r²SCAN gives PdGe (P213) a cell volume V (8 atoms) of 125.7 Å³ and a volume per atom of 15.71 Å³.

r²SCAN gives ordered Zr3In0.25Al0.75 (P4/mmm) a cell volume V (16 atoms) of 340.6 Å³ and a volume per atom of 21.29 Å³.

GGA-PBEsol predicts that NaLi2F3 (P2/m) has a cell volume V (12 atoms) of 116.5 Å³.

r²SCAN gives RbZnAlP2 (Cccm) a cell volume V (20 atoms) of 461.4 Å³.

MACE-MPA-0 (machine-learned potential) gives PbCdSe2 (P3m1) a cell volume V of 140.1 Å³ and a number of formula units Z of 1.

r2SCAN+rVV10 gives K3Cu8Te2S4 (C2/m) a cell volume V (Z = 2) of 656.9 Å³.

HSE gives CdGaSbS (R3m) a cell volume V (hexagonal axes) of 327.9 Å³, a number of atoms in the cell of 12 and a volume per atom of 27.32 Å³.

vdW-DF3-opt2 predicts that Cs2CuNbSe4 (Fddd) has a cell volume V of 2088 Å³ and a number of atoms in the cell of 64.

BLYP gives Li2In2SiSe6 (Cc) a cell volume V of 1261 Å³ and a number of formula units Z of 4.

HSE gives Pb3Cd2S3Te2 (R3m) a cell volume V (hexagonal axes, Z = 3) of 806.7 Å³ and a volume per atom of 26.89 Å³.

GGA-PBEsol gives GeSn4S2Te3 (I4mm) a cell volume V of 548.6 Å³ and a number of formula units Z of 2.

r2SCAN+rVV10 predicts that C15H14CoN2O4 (P-1) has a cell volume V (Z = 2) of 678.2 Å³.